{"compound": "Ba₃CaO₈Rh₂", "space_group": "P-3m1", "method": "DFT (PBEsol)", "unit cell volume [Å³]": 223.7, "number of formula units Z": 1}
{"compound": "Ga₄Pd₃Zr₂", "space_group": "Cmce", "method": "DFT (r2SCAN)", "unit cell volume [Å³]": 598.0, "number of atoms in the cell": 36}
{"compound": "In3P2As", "space_group": "Pmn21", "method": "GFN1-xTB (tight binding)", "unit cell volume [Å³]": 324.5, "number of formula units Z": 2}
{"compound": "AlLaO₃", "space_group": "Imma", "method": "MACE-MPA-0 (machine-learned potential)", "unit cell volume [Å³]": 223.5, "number of atoms in the cell": 20}
{"compound": "Pb4SnTe4S", "space_group": "C2/m", "method": "MACE-MPA-0 (machine-learned potential)", "unit cell volume (20 atoms) [Å³]": 663.1}
{"compound": "CaPtP", "space_group": "P63/mmc", "method": "DFT (r2SCAN)", "unit cell volume [Å³]": 119.6, "number of atoms in the cell": 6}
{"compound": "AgRhSe₂", "space_group": "R3m", "method": "DFT (PBEsol)", "unit cell volume (hexagonal axes, 12 atoms) [Å³]": 226.7, "volume per atom [Å³]": 18.89}
{"compound": "PrOS", "space_group": "Cmce", "method": "hybrid DFT (HSE06)", "unit cell volume [Å³]": 453.8, "number of formula units Z": 8}